HSE06 + SOC gives electrons in C18H26K2N2O4S4 (space group P-1) a thermopower at 900 K for a doping level of 1e+18 cm⁻³ of -753 uV/K, a thermopower at 900 K for a doping level of 1e+19 cm⁻³ of -555 uV/K, a thermopower at 900 K for a doping level of 1e+20 cm⁻³ of -356 uV/K and a thermopower at 900 K for a doping level of 1e+21 cm⁻³ of -155 uV/K.
r²SCAN + SOC predicts that holes in the valence band of monoclinic BK2LiO3 (space group C2) (remark: The holes are so heavy that they may hop rather than move in bands, which the calculation assumes) has a thermopower at 900 K for a doping level of 1e+18 cm⁻³ of 840 uV/K, a thermopower at 900 K for a doping level of 1e+19 cm⁻³ of 641 uV/K, a thermopower at 900 K for a doping level of 1e+20 cm⁻³ of 442 uV/K and a thermopower at 900 K for a doping level of 1e+21 cm⁻³ of 241 uV/K.
HSE06 + SOC predicts that holes in the valence band of monoclinic GaIn7O12 (space group C2/c) (remark: The holes are so heavy that they may hop rather than move in bands, which the calculation assumes) has a thermopower at 900 K for a doping level of 1e+18 cm⁻³ of 877 uV/K, a thermopower at 900 K for a doping level of 1e+19 cm⁻³ of 679 uV/K, a thermopower at 900 K for a doping level of 1e+20 cm⁻³ of 481 uV/K and a thermopower at 900 K for a doping level of 1e+21 cm⁻³ of 282 uV/K.
HSE06 + SOC gives holes in the valence band of O1-nickel dioxide a thermopower at 900 K for a doping level of 1e+18 cm⁻³ of 841 uV/K and a thermopower at 900 K for a doping level of 1e+21 cm⁻³ of 248 uV/K.
HSE06 + SOC predicts that conduction electrons in monoclinic Ag2B2S3Se (space group C2) has a thermopower at 900 K for a doping level of 1e+18 cm⁻³ of -521 uV/K, a thermopower at 900 K for a doping level of 1e+19 cm⁻³ of -325 uV/K and a thermopower at 900 K for a doping level of 1e+20 cm⁻³ of -157 uV/K.
r²SCAN + SOC predicts that holes in the valence band of monoclinic Ag3RbS2 (space group C2/m) (remark: The undoped crystal's own electrons and holes change the coefficient by 10 μV/K or more up to 10¹⁸ per cm³ at 600 K and up to 10¹⁹ at 900 K, and the second set's often at heavier doping and lower temperature too. Those values, of which some even have their sign reversed, hang on the gap, and on giving electrons and holes the same relaxation time. r2SCAN usually makes a gap too narrow. HSE06 gives these bands a gap of 1.15 eV) has a thermopower at 900 K for a doping level of 1e+19 cm⁻³ of 362 uV/K and a thermopower at 900 K for a doping level of 1e+20 cm⁻³ of 316 uV/K.
HSE06 + SOC gives holes in the valence band of monoclinic strontium orthogermanate (space group P21/c) (remark: The holes are so heavy that they may hop rather than move in bands, which the calculation assumes) a thermopower at 900 K for a doping level of 1e+18 cm⁻³ of 837 uV/K, a thermopower at 900 K for a doping level of 1e+19 cm⁻³ of 639 uV/K, a thermopower at 900 K for a doping level of 1e+20 cm⁻³ of 440 uV/K and a thermopower at 900 K for a doping level of 1e+21 cm⁻³ of 242 uV/K.
r²SCAN + SOC gives holes in the valence band of rhombohedral GeSnTe2 (space group R3m) (remark: The undoped crystal's own electrons and holes change the coefficient by 10 μV/K or more up to 10¹⁹ per cm³ at 300 K, up to 10²⁰ at 600 K and up to 10²⁰ at 900 K, and the second set's often at heavier doping and lower temperature too. Those values, of which some even have their sign reversed, hang on the overlap, and on giving electrons and holes the same relaxation time. r2SCAN can close a real gap. HSE06 gives these bands a gap of 0.05 eV) a thermopower at 900 K for a doping level of 1e+18 cm⁻³ of -90 uV/K, a thermopower at 900 K for a doping level of 1e+19 cm⁻³ of -83 uV/K and a thermopower at 900 K for a doping level of 1e+21 cm⁻³ of 52 uV/K.
r²SCAN + SOC predicts that holes in the valence band of trigonal BiO6PdSb (space group P-31c) (remark: The undoped crystal's own electrons and holes change the coefficient by 10 μV/K or more up to 10¹⁸ per cm³ at 900 K, and the second set's often at heavier doping and lower temperature too. Those values hang on the gap, and on giving electrons and holes the same relaxation time. r2SCAN usually makes a gap too narrow. HSE06 gives these bands a gap of 2.10 eV) has a thermopower at 900 K for a doping level of 1e+18 cm⁻³ of 724 uV/K, a thermopower at 900 K for a doping level of 1e+19 cm⁻³ of 582 uV/K, a thermopower at 900 K for a doping level of 1e+20 cm⁻³ of 384 uV/K and a thermopower at 900 K for a doping level of 1e+21 cm⁻³ of 184 uV/K.
HSE06 + SOC gives conduction electrons in rhombohedral HfO3Zn (space group R-3c) a thermopower at 900 K for a doping level of 1e+18 cm⁻³ of -523 uV/K, a thermopower at 900 K for a doping level of 1e+19 cm⁻³ of -327 uV/K and a thermopower at 900 K for a doping level of 1e+20 cm⁻³ of -148 uV/K.
HSE06 + SOC gives holes in the valence band of rhombohedral O12UY6 (space group R-3) (remark: The holes are so heavy that they may hop rather than move in bands, which the calculation assumes) a thermopower at 900 K for a doping level of 1e+18 cm⁻³ of 856 uV/K, a thermopower at 900 K for a doping level of 1e+19 cm⁻³ of 658 uV/K, a thermopower at 900 K for a doping level of 1e+20 cm⁻³ of 459 uV/K and a thermopower at 900 K for a doping level of 1e+21 cm⁻³ of 260 uV/K.
r²SCAN + SOC gives holes in RbSr(CO3)F (space group P-6m2) a thermopower at 900 K for a doping level of 1e+18 cm⁻³ of 754 uV/K, a thermopower at 900 K for a doping level of 1e+19 cm⁻³ of 556 uV/K, a thermopower at 900 K for a doping level of 1e+20 cm⁻³ of 358 uV/K and a thermopower at 900 K for a doping level of 1e+21 cm⁻³ of 160 uV/K.
HSE06 + SOC gives conduction electrons in orthorhombic As2K2Ni (space group Cmcm) a thermopower at 900 K for a doping level of 1e+18 cm⁻³ of -648 uV/K, a thermopower at 900 K for a doping level of 1e+19 cm⁻³ of -452 uV/K, a thermopower at 900 K for a doping level of 1e+20 cm⁻³ of -261 uV/K and a thermopower at 900 K for a doping level of 1e+21 cm⁻³ of -115 uV/K.
HSE06 + SOC predicts that conduction electrons in orthorhombic CsCuS4 (space group P212121) has a thermopower at 900 K for a doping level of 1e+18 cm⁻³ of -789 uV/K, a thermopower at 900 K for a doping level of 1e+19 cm⁻³ of -590 uV/K, a thermopower at 900 K for a doping level of 1e+20 cm⁻³ of -391 uV/K and a thermopower at 900 K for a doping level of 1e+21 cm⁻³ of -189 uV/K.
HSE06 + SOC predicts that holes in the valence band of monoclinic IrSb2 (space group P21/c) has a thermopower at 900 K for a doping level of 1e+18 cm⁻³ of 291 uV/K, a thermopower at 900 K for a doping level of 1e+19 cm⁻³ of 438 uV/K, a thermopower at 900 K for a doping level of 1e+20 cm⁻³ of 266 uV/K and a thermopower at 900 K for a doping level of 1e+21 cm⁻³ of 113 uV/K.
r²SCAN + SOC predicts that holes in the valence band of monoclinic C8H8BF2LiN2O4 (space group P21/m) (remark: The holes are so heavy that they may hop rather than move in bands, which the calculation assumes) has a thermopower at 900 K for a doping level of 1e+18 cm⁻³ of 775 uV/K, a thermopower at 900 K for a doping level of 1e+19 cm⁻³ of 577 uV/K, a thermopower at 900 K for a doping level of 1e+20 cm⁻³ of 378 uV/K and a thermopower at 900 K for a doping level of 1e+21 cm⁻³ of 169 uV/K.
r²SCAN + SOC predicts that holes in CuZn2AlS4 (space group I-42m) has a thermopower at 900 K for a doping level of 1e+18 cm⁻³ of 816 uV/K, a thermopower at 900 K for a doping level of 1e+19 cm⁻³ of 618 uV/K, a thermopower at 900 K for a doping level of 1e+20 cm⁻³ of 421 uV/K and a thermopower at 900 K for a doping level of 1e+21 cm⁻³ of 232 uV/K.
r²SCAN + SOC predicts that conduction electrons in monoclinic yttrium dititanate (space group C2/m) (remark: The electrons are so heavy that they may hop rather than move in bands, which the calculation assumes) has a thermopower at 900 K for a doping level of 1e+18 cm⁻³ of -879 uV/K, a thermopower at 900 K for a doping level of 1e+19 cm⁻³ of -681 uV/K, a thermopower at 900 K for a doping level of 1e+20 cm⁻³ of -482 uV/K and a thermopower at 900 K for a doping level of 1e+21 cm⁻³ of -282 uV/K.
HSE06 + SOC gives conduction electrons in orthorhombic MgO5Sn2 (space group Cmcm) a thermopower at 900 K for a doping level of 1e+18 cm⁻³ of -484 uV/K, a thermopower at 900 K for a doping level of 1e+19 cm⁻³ of -289 uV/K and a thermopower at 900 K for a doping level of 1e+20 cm⁻³ of -119 uV/K.
HSE06 + SOC gives holes in the valence band of orthorhombic calcium borohydride borate (space group Cmc21) a thermopower at 900 K for a doping level of 1e+18 cm⁻³ of 746 uV/K, a thermopower at 900 K for a doping level of 1e+19 cm⁻³ of 548 uV/K, a thermopower at 900 K for a doping level of 1e+20 cm⁻³ of 350 uV/K and a thermopower at 900 K for a doping level of 1e+21 cm⁻³ of 150 uV/K.
r²SCAN + SOC predicts that conduction electrons in orthorhombic tin monosulfide (space group Pnma) (remark: The undoped crystal's own electrons and holes change the coefficient by 10 μV/K or more up to 10¹⁸ per cm³ at 600 K and up to 10¹⁹ at 900 K, and the second set's often at heavier doping and lower temperature too. Those values hang on the gap, and on giving electrons and holes the same relaxation time. r2SCAN usually makes a gap too narrow. HSE06 gives these bands a gap of 0.66 eV) has a thermopower at 900 K for a doping level of 1e+18 cm⁻³ of -128 uV/K, a thermopower at 900 K for a doping level of 1e+19 cm⁻³ of -279 uV/K and a thermopower at 900 K for a doping level of 1e+20 cm⁻³ of -137 uV/K.
HSE06 + SOC gives holes in the valence band of monoclinic PSbSnSr2 (space group P21/m) a thermopower at 900 K for a doping level of 1e+18 cm⁻³ of 73 uV/K, a thermopower at 900 K for a doping level of 1e+19 cm⁻³ of 474 uV/K, a thermopower at 900 K for a doping level of 1e+20 cm⁻³ of 290 uV/K and a thermopower at 900 K for a doping level of 1e+21 cm⁻³ of 84 uV/K.
r²SCAN + SOC predicts that conduction electrons in tetragonal AlAuMg2Se4 (space group I-42m) has a thermopower at 900 K for a doping level of 1e+18 cm⁻³ of -420 uV/K, a thermopower at 900 K for a doping level of 1e+19 cm⁻³ of -230 uV/K and a thermopower at 900 K for a doping level of 1e+20 cm⁻³ of -84 uV/K.
r²SCAN + SOC gives conduction electrons in gittinsite (CaO7Si2Zr) a thermopower at 900 K for a doping level of 1e+18 cm⁻³ of -806 uV/K, a thermopower at 900 K for a doping level of 1e+19 cm⁻³ of -608 uV/K, a thermopower at 900 K for a doping level of 1e+20 cm⁻³ of -410 uV/K and a thermopower at 900 K for a doping level of 1e+21 cm⁻³ of -214 uV/K.